With r²SCAN, we obtain for a tetragonal Ti$_{3}$Ni$_{4}$Sb$_{4}$(1 0 1) slab (#121) (top layer a half-occupied layer of Sb, then Ni, from the bulk band edges) a CBM depth below vacuum of 4.0 eV.
With HSE06, we obtain for triclinic CuInI$_{2}$Br$_{2}$ (#1) a calculated bandgap of 2.5 eV.
Calculations on orthorhombic SbAsTe$_{3}$ (#62) (at 300 K) with r2SCAN+rVV10 yield a wavenumber below which vibrational modes carry 50% of the heat current of 25 cm⁻¹ and a wavenumber below which vibrational modes carry 90% of the heat current of 98 cm⁻¹.
With HSE06, we obtain for tetragonal MnRh$_{2}$O$_{6}$ (#136) a calculated bandgap E$_{g}$ for a single spin orientation of 2.21 eV.
Calculations on a tetragonal Cs$_{8}$O(2 3 1) slab (#87) with r²SCAN yield a work function Φ of 1.8 eV.
Calculations on tetragonal TaO$_{2}$ (#88) (at 600 K) with r²SCAN yield a wavenumber below which vibrational modes carry 50% of the heat current of 70 cm⁻¹ and a wavenumber below which vibrational modes carry 90% of the heat current of 235 cm⁻¹.
Calculations on HfZrSe3Te (P3m1) (+2% biaxial strain in the (0001) plane) with rev-vdW-DF2 (remark: without LO-TO splitting) yield an ω$_{max}$(Γ) of 237 cm⁻¹.
With r2SCAN+rVV10, we obtain for a-Hf$_{0.58}$La$_{0.23}$Si$_{0.14}$Al$_{0.05}$O$_{0.74}$N$_{0.74}$ (remark: a learned potential made the glass) a Cahill–Pohl κ$_{min}$ at 300 K of 0.87 W/mK, a Cahill minimum lattice thermal conductivity κ$_{min}$ at high temperature of 0.97 W/mK, a longitudinal sound velocity of 4.86 km s⁻¹ and a transverse sound velocity v$_{t}$ of 2.56 km s⁻¹.
With HSE06, we obtain for monoclinic AgAuBr$_{2}$Cl$_{2}$ (#15) a calculated E$_{g}$ (1L) of 1.89 eV.
With r²SCAN, we obtain for Pd2HfF8 (C2/m) a V/N of 14 Å³ per atom.
Calculations on hexagonal Rh$_{6}$Sn$_{5}$B$_{2}$ (#189) with r²SCAN yield a ⟨q$_{Bader}$⟩(Rh) of -0.58 e, a ⟨q$_{Bader}$⟩(Sn) of 0.66 e and a ⟨q$_{Bader}$⟩(B) of 0.09 e.
With r²SCAN, we obtain for cubic Hf$_{2}$TcAl (#225) an ω$_{log}$ (r2SCAN) of 15.4 meV and a λ⟨ω²⟩ (r2SCAN) of 94 meV².
Calculations on monoclinic KNa$_{4}$H$_{5}$ (#12) with r²SCAN yield an energy above the ground-state hull of 26 meV/atom, an atomisation energy per atom of 1.95 eV atom⁻¹ and a crystal density of 1.45 g cm⁻³.
Calculations on cubic Rb$_{2}$TeSe$_{3}$ (#198) with r2SCAN+rVV10 yield a bulk modulus K of 10 GPa.
With r2SCAN+rVV10, we obtain for K3IrCl7 (Cm) an energy above the ground-state hull of 85 meV/atom, an atomisation energy per atom of 3.32 eV atom⁻¹, a crystal density of 3.03 g cm⁻³, an energy of formation including the spin-orbit interaction of -1.556 eV atom⁻¹ and a cohesive energy with SOC of 3.24 eV atom⁻¹.
Calculations on monoclinic Ca$_{3}$NiGa$_{3}$ (#12) with r²SCAN yield a density of states at the Fermi level of 0.53 per eV per atom.
Calculations on In2BiSe (I41/amd) with r2SCAN+rVV10 yield an average Bader volume per In atom of 22.7 Å³, an average Bader volume per Bi atom of 34.1 Å³ and an average Bader volume per Se atom of 30.0 Å³.
Calculations on rhombohedral LaCo$_{12}$B$_{6}$ (#166) with r²SCAN yield a B 2p electron count per atom (filled states) of 2.7 and a B 2p-band center vs. E$_{F}$ (occupied states) of -4.31 eV.
With r²SCAN, we obtain for Ti2Nb5Mo4 (C2/m) a Drude plasma frequency of 5.34 eV, a root-mean-square Fermi velocity of 4.11 ×10⁵ m/s, a ρλ of 7.62 ×10⁻¹⁶ Ω m², a ħω_p,min of 4.60 eV, a maximum Drude plasma frequency of 6.34 eV and a resistivity × MFP along the best axis of 5.39 ×10⁻¹⁶ Ω m².
With r2SCAN+rVV10, we obtain for rhombohedral PdSe$_{2}$ (#166) an unscreened intraband plasma energy of 2.36 eV, a total solar absorptance of an opaque surface of 41 %, a luminous transmittance T$_{lum}$ for a 10 nm thin film of 17 %, a hyperbolic spectral bandwidth Δ(ħω) of 0.00 eV and an average interband ε₂ between 800 and 2500 nm of 31.
Calculations on triclinic Ca$_{2}$AgCuF$_{8}$ (#2) with HSE06 yield an electronic dielectric constant of 2.41, an index of refraction of 1.55, a n$_{max}$ − n$_{min}$ of 0.155, a sub-bandgap reflectance of 0.047 and an electronic part of the polarisability (α$_{el}$) of 12.2 Å³ per formula unit.
With PBEsol, we obtain for tetragonal TaSiBi (#129) (remark: without LO-TO splitting) an ω$_{max}$(Γ) of 354 cm⁻¹.
Calculations on Ge incorporated on the As sublattice in tetragonal MgAs$_{4}$ (#92) (site 8b at 0.07 0.68 0.8, in the growth that favours it most) with r2SCAN with HSE06 band edges yield a formation energy in the 0 charge state with the Fermi level at the valence band maximum of 1.09 eV and a formation energy in the -1 charge state with the Fermi level at the valence band maximum of 1.16 eV.
With r2SCAN + SOC, we obtain for n-type conduction in orthorhombic CuC$_{2}$N$_{3}$ (#63) a maximum PF/τ at 300 K of 7.1 ×10¹⁰ W/(m K² s), a maximum PF/τ at 600 K of 24 ×10¹⁰ W/(m K² s) and a maximum PF/τ at 900 K of 47 ×10¹⁰ W/(m K² s).